Computed values

Ag2SO4 (Fd-3m) by r2SCAN => magnetic moment per formula unit 0.00 μB
DyH2I (R-3m) by optB86b-vdW (remark: 4f moments left out) => net moment per formula unit 0.00 μB
MgHgBr2 (R-3m) by r2SCAN+rVV10 => net moment m per formula unit 0.00 Bohr magnetons
Pr2CuTaO6 (P21/c) by r2SCAN (remark: 4f moments left out) => total spin moment 0.00 μB per formula unit
Zr6Zn23Si (Fm-3m) by r2SCAN => total magnetic moment per formula unit 0.00 μB
Hf2Co6B (Fm-3m) by r2SCAN => magnetic moment 2.91 μB per formula unit
MoVS4 (P-6m2) by WC => magnetic moment 0.71 μB/formula unit
Nd(OH)2Cl (P21/m) by r2SCAN (remark: 4f moments left out) => magnetic moment per formula unit 0.00 μB
Ag2Nb2S5 (P-3m1) by r2SCAN+rVV10 => magnetic moment 0.00 μB/formula unit
Zr2CI2 (P-3m1) by r2SCAN+rVV10 => magnetic moment 0.00 μB/formula unit
distorted 1T-NbTe2 by vdW-DF3-opt2 => net moment 0.00 μB/formula unit
Fe4ZnGaN2 (P-6m2) by HSE06 (remark: doubtful: the cell isn't fully relaxed; another spin order may be lower) => magnetic moment per formula unit 14.70 μB